We ran isotropic Eliashberg theory in r2SCAN on Zr<sub>3</sub>Al (Pm-3n, no. 223) (spin-orbit: if heavy) and found that its r2SCAN-based isotropic Migdal–Eliashberg critical temperature corrected for spin-orbit interaction where applicable is 4.8 K. We ran isotropic Eliashberg theory in r2SCAN on Zr4MoTc7 (P-3m1) (spin-orbit: if heavy) and found that its r2SCAN-based isotropic Migdal–Eliashberg critical temperature corrected for spin-orbit interaction where applicable is 15.1 K.